compound, space group, theory, result
hexagonal yttrium palladium silicide YPd6Si4, "P-6m2, no. 187", r2SCAN meta-GGA, modulus of rigidity (G) 56.8 GPa; E-modulus 154 GPa; Poisson's ratio ν 0.35; density 8.29 g/cm³; hydrostatic bulk modulus 172 GPa; universal anisotropy index A^U 0.08
trigonal UB12H12, "P31c, no. 159", r2SCAN meta-GGA, modulus of rigidity (G) 18.6 GPa; E-modulus 45.3 GPa; Poisson's ratio ν 0.22; density 2.73 g/cm³; hydrostatic bulk modulus 27.0 GPa; universal anisotropy index A^U 0.20
rhombohedral strontium copper selenide SrCu3Se3, "R-3, no. 148", r2SCAN meta-GGA, modulus of rigidity (G) 20.8 GPa; E-modulus 55.2 GPa; Poisson's ratio ν 0.33; density 5.64 g/cm³; hydrostatic bulk modulus 53.7 GPa; universal anisotropy index A^U 1.2
rhombohedral calcium magnesium nickel telluride Ca2Mg7NiTe9, "R3m, no. 160", r2SCAN+rVV10, modulus of rigidity (G) 29 GPa; E-modulus 72 GPa
MgMnVS4, Imm2, r2SCAN meta-GGA, modulus of rigidity (G) 24.2 GPa; E-modulus 65.8 GPa; Poisson's ratio ν 0.36; density 3.20 g/cm³; hydrostatic bulk modulus 78.5 GPa; universal anisotropy index A^U 2.4
orthorhombic Fe3OF5, "Pmn21, no. 31", r2SCAN+U, modulus of rigidity (G) 40.6 GPa; E-modulus 110 GPa; Poisson's ratio ν 0.35; density 4.36 g/cm³; hydrostatic bulk modulus 123 GPa; universal anisotropy index A^U 1.4
tetragonal silver copper oxide AgCu3O4, "P42/m, no. 84", r2SCAN+U, modulus of rigidity (G) 37 GPa; E-modulus 104 GPa
Lu12Ta3WO28, P1, r2SCAN meta-GGA, modulus of rigidity (G) 70 GPa; E-modulus 182 GPa